Calculated properties

Q: What does HSE06 give for RuNdBa2O6 [Fm-3m, no. 225] (remark: 4f levels left out)?
A: The theoretical bandgap energy is 2.25 eV.

Q: What does WC give for AlCo2Mo [Fm-3m, no. 225] (spins up-down-up-down)?
A: The theoretical bandgap energy is 0.00 eV.